DFT results

Crystal	Space group	Functional	Remark	Result
CaMgRh2N2	P4/mmm	WC	-	unit cell volume (6 atoms) 85.30 Å³; volume per atom 14.22 Å³
InBiSe2	R-3m	revPBE+D3(BJ)	-	unit cell volume (hexagonal axes) 327.3 Å³; number of atoms in the cell 12
BeAu2GeO4	I-4	SevenNet-0 (machine-learned potential)	-	conventional cell volume (16 atoms) 200.8 Å³
Ti4C3N	Pm-3m	HSE06	-	conventional cell volume (Z = 1) 78.26 Å³
BaSrZr2O6	Cmmm	r²SCAN	-	unit cell volume 290.0 Å³; number of formula units Z 2
PbGeSi2O8	Immm	PBEsol	-	unit cell volume (Z = 2) 233.5 Å³
PbGa2O4	Ama2	r²SCAN	-	unit cell volume 424.2 Å³; number of formula units Z 4
Ga2AlP2N	Cm	PBEsol	-	unit cell volume (12 atoms) 200.9 Å³
magnesium indium selenide	R-3m	r²SCAN	-	conventional cell volume (hexagonal axes, 21 atoms) 587.6 Å³
Ca2Ag3Ga	Cm	PET-OMat-S (machine-learned potential)	-	unit-cell volume 277.9 Å³; number of atoms in the cell 12; volume per atom 23.16 Å³
NbSn2	Fddd	PBE	-	volume of the conventional unit cell (Z = 16) 1095 Å³
barium orthothiosilicate	Pnma	r2SCANh	-	unit cell volume (Z = 4) 741.2 Å³
CoSn2Si2	P1	r²SCAN	-	unit cell volume (75 atoms) 1644 Å³; volume per atom 21.92 Å³
Ca2IrO4	I4/mmm	OFR2	-	unit-cell volume (14 atoms) 178.1 Å³
CdMnTe2	P-3m1	PET-OMat-S (machine-learned potential)	-	unit cell volume 107.1 Å³; number of atoms in the cell 4
lead tetraborate	Pmn2_1	r²SCAN	-	unit cell volume (24 atoms) 205.7 Å³
PtCu5	C2/m	EAM (force field)	-	unit cell volume (12 atoms) 140.0 Å³
SrLaAu2Ga2	P-3m1	BLYP	-	conventional cell volume (Z = 1) 160.1 Å³
Fe2Ir	Cmcm	SevenNet-0 (machine-learned potential)	not the ground state	volume of the conventional unit cell 145.9 Å³; number of formula units Z 4
TiBiFe2O6	R3	MACE-MPA-0 (machine-learned potential)	not the ground state	cell volume (hexagonal axes) 366.1 Å³; number of atoms in the cell 30
CdPbSn	Fmmm	r²SCAN	-	unit-cell volume 659.4 Å³; number of atoms in the cell 24
GeSc2Te4	I-4m2	PET-MAD-S 1.6 (machine-learned potential)	-	volume of the unit cell 413.4 Å³; number of atoms in the cell 14; volume per atom 29.53 Å³
RuSi	Pnma	OFR2	-	cell volume V (Z = 4) 106.9 Å³
Cd2SnGeAs4	I-4	HSE06	-	unit cell volume 429.0 Å³; number of formula units Z 2
GeSi3	Pmn2_1	r²SCAN	-	cell volume V 165.5 Å³; number of formula units Z 2; volume per atom 20.68 Å³
Mg2IrRhZn4	Amm2	HSE06	-	cell volume 265.4 Å³; number of atoms in the cell 16
Ca4TaSbN6	C2	HSE06	-	unit-cell volume (24 atoms) 375.0 Å³
tetragonal tungsten silicide	-	PBE	-	unit cell volume (6 atoms) 82.06 Å³
LaAuSi	P63/mmc	PBEsol	-	cell volume V 135.6 Å³; number of formula units Z 2; volume per atom 22.61 Å³
Ni6CuAu	P2/m	N12	-	conventional cell volume 92.13 Å³; number of atoms in the cell 8
YIn2Sn2	Cmcm	r²SCAN	-	cell volume (Z = 4) 520.2 Å³
NiAs-type SnCu	P63/mmc	rev-vdW-DF2	-	volume of the unit cell 77.27 Å³; number of formula units Z 2